First-principles data

Pb8SeTe7 (space group C2/m)
functional: PET-MAD-S 1.6 (machine-learned potential)
cell volume: 1102 Å³
number of formula units Z: 2

Hf4ZrN6 (space group Cmcm)
functional: DFT (r2SCAN)
cell volume: 524.5 Å³
number of formula units Z: 4

CoPtPd₂Si₄ (space group No. 6)
functional: DFT (PBE)
cell volume (8 atoms): 114.1 Å³
volume per atom: 14.26 Å³

WOBr₂Cl₂ (space group No. 12)
functional: r²SCAN+D4
cell volume (12 atoms): 299.4 Å³

Cs2MnCl5Br (space group I4mm)
functional: hybrid DFT (HSE06)
cell volume: 585.4 Å³
number of atoms in the cell: 18

ScTiRuB₂ (space group No. 26)
functional: DFT (PBEsol)
cell volume: 115.1 Å³
number of formula units Z: 2

ordered PtGe₀.₅Si₀.₅ (space group No. 26)
functional: DFT (PBEsol)
cell volume (8 atoms): 124.5 Å³

La₂AuSi₂ (space group No. 12)
functional: WC
cell volume: 474.6 Å³
number of formula units Z: 4

Zr3In2C2 (space group R-3m)
functional: DFT (r2SCAN)
cell volume (hexagonal axes): 375.1 Å³
number of formula units Z: 3
volume per atom: 17.86 Å³

antifluorite potassium hexachloroplatinate(IV)
functional: PET-OMat-S (machine-learned potential)
cell volume: 1003 Å³
number of atoms in the cell: 36

LaYPd₂Si₆ (space group No. 99)
functional: DFT (r2SCAN)
cell volume: 178.1 Å³
number of formula units Z: 1
volume per atom: 17.81 Å³

ZnTe (zinc telluride)
functional: DFT (r2SCAN)
cell volume (Z = 4): 228.5 Å³
volume per atom: 28.56 Å³

Rb₅NaO₂Te (space group No. 123)
functional: HISS
cell volume (Z = 1): 316.5 Å³

Mo2GaC (space group R3m)
functional: DFT (r2SCAN)
cell volume (hexagonal axes, 12 atoms): 157.7 Å³

Sn7Si2C3 (space group Cm)
functional: DFT (r2SCAN)
cell volume (Z = 2): 534.8 Å³

Zr₄InBiN₂ (space group No. 187)
functional: DFT (r2SCAN)
cell volume: 142.7 Å³
number of atoms in the cell: 8